formula & space group & system & theory & result \\
\hline
Sr3Rh4Al12 & P63/mmc & - & r²SCAN & E$_{hull}$ 0.0 meV atom⁻¹; E$_{coh}$ 4.39 eV atom⁻¹; DOS at the Fermi level 0.27 per eV per atom; bare linear specific-heat coefficient γ$_b$ 12.2 mJ/(mol K²); D$_{calc}$ 4.95 g/cm3 \\
BaMgAsF & P4/nmm, tetragonal & - & r²SCAN & vibrational contribution to the entropy at 50 K 14.4 J/(mol K); vibrational contribution to the entropy at 100 K 44.8 J/(mol K); vibrational contribution to the entropy at 200 K 96.8 J/(mol K); vibrational contribution to the entropy at 298 K 132.8 J/(mol K); vibrational contribution to the entropy at 600 K 200.0 J/(mol K); vibrational contribution to the entropy at 1000 K 250.4 J/(mol K) \\
IrAuB & Fddd, orthorhombic & - & r²SCAN & E$_{hull}$ 79 meV atom⁻¹; E$_{coh}$ 5.67 eV atom⁻¹; DOS at the Fermi level 0.18 per eV per atom; bare linear specific-heat coefficient γ$_b$ 1.29 mJ/(mol K²); D$_{calc}$ 16.68 g/cm3; energy of formation including the spin-orbit interaction -0.081 eV atom⁻¹ \\
La$_2$Pd$_{12}$P$_7$ & P-3, trigonal & - & r²SCAN & E$_{hull}$ 21 meV atom⁻¹; E$_{coh}$ 4.62 eV atom⁻¹; DOS at the Fermi level 0.46 per eV per atom; bare linear specific-heat coefficient γ$_b$ 22.9 mJ/(mol K²); D$_{calc}$ 8.72 g/cm3 \\
Mo$_2$Be$_3$B$_2$ & C2/m, monoclinic & - & r²SCAN & E$_{hull}$ 8 meV atom⁻¹; E$_{coh}$ 5.36 eV atom⁻¹; DOS at the Fermi level 0.25 per eV per atom; bare linear specific-heat coefficient γ$_b$ 4.20 mJ/(mol K²); D$_{calc}$ 6.11 g/cm3 \\
Ca3Ni8In4 & P63mc & - & r²SCAN & E$_{hull}$ 6 meV atom⁻¹; E$_{coh}$ 3.81 eV atom⁻¹; DOS at the Fermi level 0.66 per eV per atom; bare linear specific-heat coefficient γ$_b$ 23.1 mJ/(mol K²); D$_{calc}$ 6.78 g/cm3 \\
Fe$_3$Pt$_4$Cu$_2$ & C2/m, monoclinic & - & r²SCAN & E$_{hull}$ 28 meV atom⁻¹; E$_{coh}$ 5.22 eV atom⁻¹; DOS at the Fermi level 0.39 per eV per atom; bare linear specific-heat coefficient γ$_b$ 8.28 mJ/(mol K²); D$_{calc}$ 14.57 g/cm3; energy of formation including the spin-orbit interaction -0.257 eV atom⁻¹ \\
Ba$_2$CuO$_3$ & Immm, orthorhombic & - & PBEsol+DMFT & Sommerfeld parameter γ 1.968 mJ/(mol K²) \\
HfGeSi & Cmcm, orthorhombic & - & r²SCAN & E$_{hull}$ 61 meV atom⁻¹; E$_{coh}$ 5.48 eV atom⁻¹; DOS at the Fermi level 0.23 per eV per atom; bare linear specific-heat coefficient γ$_b$ 1.65 mJ/(mol K²); D$_{calc}$ 9.07 g/cm3; energy of formation including the spin-orbit interaction -0.509 eV atom⁻¹ \\
BaSr$_2$MgSi$_2$O$_8$ & P-3m1, trigonal & - & r²SCAN & vibrational contribution to the entropy at 50 K 22 J/(mol K); vibrational contribution to the entropy at 100 K 81 J/(mol K); vibrational contribution to the entropy at 200 K 197 J/(mol K); vibrational contribution to the entropy at 298 K 290 J/(mol K); vibrational contribution to the entropy at 600 K 493 J/(mol K); vibrational contribution to the entropy at 1000 K 659 J/(mol K) \\
In2Ti2O7 & C2/m & - & self-consistent phonons (a learned potential corrected by r2SCAN, on DFT's structure as the potential relaxed it when warm) & dynamical stabilization temperature (SCPH, r2SCAN-corrected potential) 0.0 K; anharmonicity measure σ^A at 300 K without zero-point motion (SCPH, r2SCAN-corrected potential) 0.22; lowest cell-doubling ω$_{static}$ (SCPH, 300 K, r2SCAN-corrected MLP) 46 cm⁻¹; static frequency of the lowest-lying zone-centre optic mode at 300 K by SCPH with an interatomic potential corrected to the r2SCAN level 108 cm⁻¹; lowest static mode wavenumber in the superlattice at 300 K from SCPH using an r2SCAN-corrected machine-learned force field 46 cm⁻¹; vibrational entropy at 300 K from SCPH with an r2SCAN-corrected machine-learning potential 216 J/(mol K) \\
V2S3 & R-3c & at 4 GPa & PBEsol+DMFT & Sommerfeld parameter γ 5.370 mJ/(mol K²) \\
CaRu$_2$Ga$_3$ & Cmcm, orthorhombic & (110) face, 6.0 Å film & PBEsol+DMFT & Sommerfeld parameter γ 9.216 mJ/(mol K²) \\
Sc$_2$MnNi$_9$ & P4/mmm, tetragonal & - & r²SCAN & E$_{hull}$ 42 meV atom⁻¹; E$_{coh}$ 4.72 eV atom⁻¹; DOS at the Fermi level 0.58 per eV per atom; bare linear specific-heat coefficient γ$_b$ 16.3 mJ/(mol K²); D$_{calc}$ 7.76 g/cm3 \\
MoN (molybdenum mononitride) & I4/mmm, tetragonal & on the lattice of CrN & PBEsol+DMFT & Sommerfeld parameter γ 3.378 mJ/(mol K²) \\
ordered Sn$_{0.5}$Ge$_{0.5}$Se & Pmn2$_1$, orthorhombic & - & r2SCAN+rVV10 & heat capacity at 50 K and constant volume 22.8 J/(mol K); heat capacity at 100 K and constant volume 38.4 J/(mol K); heat capacity at 200 K and constant volume 46.4 J/(mol K); heat capacity at 298 K and constant volume 48.2 J/(mol K); heat capacity at 600 K and constant volume 49.4 J/(mol K); heat capacity at 1000 K and constant volume 49.8 J/(mol K) \\
Hf$_3$Zr$_3$FeSn$_2$ & P-62m, hexagonal & - & r²SCAN & E$_{hull}$ 25 meV atom⁻¹; E$_{coh}$ 5.64 eV atom⁻¹; DOS at the Fermi level 0.76 per eV per atom; bare linear specific-heat coefficient γ$_b$ 16.02 mJ/(mol K²); D$_{calc}$ 9.60 g/cm3; energy of formation including the spin-orbit interaction -0.386 eV atom⁻¹ \\
Ba4SeS3 & Cmmm & - & r2SCAN+rVV10 & heat capacity at 50 K and constant volume 86.4 J/(mol K); heat capacity at 100 K and constant volume 152.0 J/(mol K); heat capacity at 200 K and constant volume 184.8 J/(mol K); heat capacity at 298 K and constant volume 192.8 J/(mol K); heat capacity at 600 K and constant volume 197.6 J/(mol K); heat capacity at 1000 K and constant volume 199.2 J/(mol K) \\
Nb$_4$Ga$_2$C & Fd-3m, cubic & - & r²SCAN & E$_{hull}$ 54 meV atom⁻¹; E$_{coh}$ 6.06 eV atom⁻¹; DOS at the Fermi level 0.32 per eV per atom; bare linear specific-heat coefficient γ$_b$ 5.18 mJ/(mol K²); D$_{calc}$ 8.18 g/cm3 \\
Pd5Pt5Au2 & P-1 & - & r²SCAN & E$_{hull}$ 55 meV atom⁻¹; E$_{coh}$ 4.65 eV atom⁻¹; DOS at the Fermi level 1.36 per eV per atom; bare linear specific-heat coefficient γ$_b$ 38.5 mJ/(mol K²); D$_{calc}$ 17 g/cm3; energy of formation including the spin-orbit interaction -0.019 eV atom⁻¹ \\
Sc3Ru2In3 & P-62m & - & PBEsol+DMFT & Sommerfeld parameter γ 16.392 mJ/(mol K²) \\
Y$_4$ScCu$_5$ & P4/mmm, tetragonal & - & r²SCAN & E$_{hull}$ 24 meV atom⁻¹; E$_{coh}$ 4.22 eV atom⁻¹; DOS at the Fermi level 0.55 per eV per atom; bare linear specific-heat coefficient γ$_b$ 13.0 mJ/(mol K²); D$_{calc}$ 5.97 g/cm3 \\
KGaCr$_2$O$_8$ & C2/m, monoclinic & - & r²SCAN & heat capacity at 50 K and constant volume 48 J/(mol K); heat capacity at 100 K and constant volume 106 J/(mol K); heat capacity at 200 K and constant volume 178 J/(mol K); heat capacity at 298 K and constant volume 217 J/(mol K); heat capacity at 600 K and constant volume 269 J/(mol K); heat capacity at 1000 K and constant volume 287 J/(mol K) \\
Sc3Te & Cmcm & - & PET-OMAD-S (machine-learned potential) & lowest q = 0 optical phonon frequency ν$_{opt}$ (minus sign if imaginary) 79.17 cm⁻¹; orientation-averaged linear thermal expansion coefficient α$_L$(300 K) 13.30 ppm/°C; Grüneisen parameter at 300 K 1.505; heat capacity at constant pressure (300 K) 96.28 J/(mol K); entropy S at T = 298.15 K 136.08 J/(mol K) \\